DFT results

compound; space group; case; functional; remark; result; observed
B2 RhAl; Pm-3m; -; HSE06; -; volume 13.1 Å³ per atom; -
monoclinic Sc₃CuSi₃; C2/m; -; r²SCAN; -; states at the Fermi level 0.45 per eV per atom; -
orthorhombic LaGaO₃(110) grown on hexagonal BeO(0001)A; -; -; r²SCAN+rVV10 with HSE06 band edges; -; "valence offset (film less substrate) 3.56 eV; conduction offset (film less substrate) -0.531 eV"; -
tetragonal lanthanum oxychloride; P4/nmm; -; PBE0; -; "lattice constant a 4.113 Å; lattice constant c 6.940 Å"; a = 4.119, c = 6.883 Å (298 K)
tetragonal La₄Ni₃O₁₀ (La4310); I4/mmm; -; r²SCAN+U; -; formation energy -2.71 eV per atom; -
SrAg4Ge2; Cmmm; -; r²SCAN; -; "elastic constant (C44) 40.8 GPa; elastic constant (C55) 22.2 GPa; elastic constant (C66) 35.6 GPa"; -
monoclinic RbTlAgCl₃; P2₁/m; -; r²SCAN+rVV10; -; "energy above hull 56 meV/atom; cohesive energy 3.06 eV/atom; density 4.45 g/cm³; formation energy with spin-orbit coupling -1.313 eV/atom"; -
orthorhombic PbMgF₄; Cmc2₁; -; PBE0, of the electrons alone, at long wavelengths; -; "birefringence 0.066; refractive index 1.613"; -
HfTiN2; R-3m; -; PBEsol + SOC; -; "plasma energy 7.2 eV; root mean square Fermi speed 0.74 ×10⁶ m/s; coupling weighted logarithmic mean phonon energy 30 meV; coupling weighted root mean square phonon energy 40 meV; lambda times mean square phonon energy 1100 meV²; phonon energy below which half of lambda lies 27 meV"; -
monoclinic Ba₂SnBiAs; P2₁/m; -; r²SCAN+rVV10; elastically unstable; "elastic constant (C44) 2.7 GPa; elastic constant (C55) 5.9 GPa; elastic constant (C66) 6.0 GPa; elastic constant (C15) -4.4 GPa; elastic constant (C25) 1.2 GPa; elastic constant (C35) 3.9 GPa"; -
orthorhombic TiCu₆Be₆; Immm; -; r²SCAN; -; "permittivity at 633 nm (ε1) -10; permittivity at 633 nm (ε2) 19"; -
orthorhombic CdBe₂Se₃; Fdd2; native cadmium interstitial; HSE06; -; "transition level above valence band (-1/-2) 3.25 eV; transition level below conduction band (-1/-2) 0.09 eV"; -
tetragonal La₃YAg₄; P4/mmm; -; r²SCAN; -; "interband ε2 (0.5 eV) 44; interband ε2 (0.75 eV) 34; interband ε2 (1 eV) 26; interband ε2 (1.25 eV) 19; interband ε2 (1.5 eV) 14; interband ε2 (2 eV) 9.4"; -
tetragonal ruthenium sesquisilicide; -; mobile electrons; r²SCAN + SOC; The undoped crystal's own electrons and holes change the coefficient by 10 μV/K or more up to 10¹⁸ per cm³ at 600 K and up to 10¹⁹ at 900 K, and the second set's often at heavier doping and lower temperature too. Those values, of which some even have their sign reversed, hang on the gap, and on giving electrons and holes the same relaxation time. HSE06 gives these bands a gap of 0.87 eV; highest power factor over relaxation time (with a coefficient of at least 100 microvolt per K, 300 K) 8.3 ×10¹⁰ W/(m K² s); -
orthorhombic Sc₅Pt₂Te₂; Cmce; -; r²SCAN; -; net magnetic moment 0.00 μB per atom; -
FePdP; Pnma; -; r²SCAN; -; "shear modulus 70 GPa; Young's modulus 182 GPa"; -
tetragonal ordered Ba₀.₈Ca₀.₂F₂; I4/m; -; r²SCAN; -; "bulk over shear modulus 2.46; longitudinal sound speed 4.62 km/s; transverse sound speed 2.37 km/s; mean sound speed 2.66 km/s; Debye temperature 299 K; minimum lattice thermal conductivity 0.75 W/(m K)"; -
NdOCl; P4/nmm; self-trapped electron; r²SCAN; no self-trapped carrier was found; trapping energy 0.00 eV; -
tetragonal Mg₂Ru₅AlP₂; P4/mbm; -; r²SCAN; -; "plasma frequency 3.66 eV; rms Fermi velocity 3.66 ×10⁵ m/s; resistivity times mean free path 14.9 ×10⁻¹⁶ Ω m²; lowest plasma frequency 2.90 eV; highest plasma frequency 4.84 eV; resistivity times mean free path along best axis 8.56 ×10⁻¹⁶ Ω m²"; -
ZrO₂ (zirconia); -; Cᵢ migration, monoclinic, 2- charge state; r²SCAN; this method missed its lab check; migration barrier (within the (1 0 0) plane) 1.97 eV; -
monoclinic PdCu₂; C2/m; +2.4% uniaxial strain along [100]; MACE-MPA-0 (machine-learned potential); -; lowest optical phonon at the zone centre (negative if imaginary) 99.23 cm⁻¹; -
rhombohedral BiScIn₂O₆; R3; -; r²SCAN; -; "largest longitudinal e 0.38 C/m²; largest longitudinal d 6.4 pC/N; largest shear d 9.4 pC/N; size of hydrostatic d 2.0 pC/N; largest longitudinal g 28.9 mV m/N; largest thickness coupling k2 0.3 %"; -
vertical WSi₂N₄/Bi₂Te₂Se heterostructure of monolayers; -; -; HSE06 with r²SCAN's spin-orbit shift; -; calculated upper sheet's gap 2.73 eV; -
cubic NiCuTe; F4̄3m; -; PBEsol; -; "lowest optical phonon at the zone centre (negative if imaginary) 127.9 cm⁻¹; electron-phonon coupling constant λ 0.453; electrons' mean free path at 300 K 6.241 nm"; -